Simulation summary

## Fe3AlSi2 (space group P4/mmm), (001) surface, ending in Al over Fe
r2SCAN results
work function Φ: 3.6 eV